Calculated properties

compound, symmetry, case, method, remark, result
α-SrTa₂O₆, -, -, r²SCANh, without LO-TO splitting, top optical phonon 925 cm-1
orthorhombic CsMoO₃(IO₃), Pna2₁, -, r2SCAN, -, electronic permittivity 3.78; ionic permittivity 8.88; refractive index 1.94; birefringence 0.090; reflectance below the gap 0.103; electronic polarisability 17.8 Å³ per formula unit
C12H11Br2CuN3, P21, -, r²SCAN+rVV10, -, computed least direct gap 1.43 eV
orthorhombic Ag₂SbTe₂Se, Cmc2₁, -, r²SCAN+rVV10, -, "electrons per atom (filled shells, Ag 4d) 9.8; band centre from the Fermi level (filled shells, Ag 4d) -3.92 eV; electrons per atom (filled shells, Sb 5s) 1.8; band centre from the Fermi level (filled shells, Sb 5s) -8.66 eV; electrons per atom (filled shells, Sb 5p) 2.7; electrons per atom (filled shells, Te 5s) 1.9"
tetragonal calcium palladium zinc germanide (Ca₂Pd₄ZnGe₃), P4̄m2, -, r2SCAN, -, field gradient Vzz (Ca) 0.54 ×10²¹ V/m²; field gradient's asymmetry (Ca) 0.14; quadrupole coupling size (Ca) 0.531 MHz; highest NQR line (Ca) 0.113 MHz; field gradient Vzz (Zn) 1.86 ×10²¹ V/m²; field gradient's asymmetry (Zn) 0.00
orthorhombic Ti₆FeCo₅ intermetallic, Cmmm, -, r2SCAN, -, net moment 0.37 μB/atom
Ge8Se7S, P-1, "N on S's site, in the growth that favours it most", r²SCAN+rVV10 with HSE06 band edges, further charges may be stable, formation energy with Fermi level at valence band top (charge +1) 2.50 eV; formation energy with Fermi level at valence band top (charge 0) 2.30 eV; formation energy with Fermi level at valence band top (charge -1) 2.48 eV
monoclinic PtTeSe₄, C2/m, -, r²SCAN+rVV10 shifted to the HSE06 gap, -, computed onset above band gap 0.27 eV; onset of direct absorption at 10 per μm 1.10 eV; direct absorption at 589 nm 43 per μm; efficiency of an ideal solar cell 0.5 μm thick by direct absorption 9.8 %
orthorhombic calcium lanthanum tantalum nitride (Ca₂LaTaN₄), Pmn2₁, -, r2SCAN, -, highest polar longitudinal frequency 799 cm-1
orthorhombic Sc₁₂Cu₅In intermetallic, Immm, -, r2SCAN, -, shear modulus 37.2 GPa; Young's modulus 95.7 GPa; Poisson ratio 0.29; density 4.36 g/cm³; hydrostatic bulk modulus 74.6 GPa; universal anisotropy index 0.17
C2/m Ni3Sn4(001) on Pnma GaO2H(100), -, -, r²SCAN+rVV10, -, shortest distance across 2.22 Å; interface dipole 0.62 eV
tetragonal MnGaSn intermetallic, I4/mmm, -, r2SCAN, -, quadrupole coupling size (Ga) 10.1 MHz; highest NQR line (Ga) 5.04 MHz; field gradient Vzz (Sn) -11.2 ×10²¹ V/m²; field gradient's asymmetry (Sn) 0.00
tetragonal UNiIr₂ intermetallic, P4/mmm, -, r2SCAN, -, net moment 0.09 μB/atom
cubic W₃Ti intermetallic, Fm3̄m, lattice parameters set to W₃Mo values, r²SCAN+SOC, doubtful, density of states within about 0.2 eV of the Fermi level 0.798 states/eV per atom
monoclinic C₈H₁₅Cl₃HgN₂, Cc, -, HSE06, -, computed least direct gap 4.46 eV; computed band gap with spin-orbit coupling 4.47 eV; computed least direct gap with spin-orbit coupling 4.47 eV
tetragonal Th₂Zn intermetallic, I4/mcm, -, r2SCAN, -, computed band gap 0.00 eV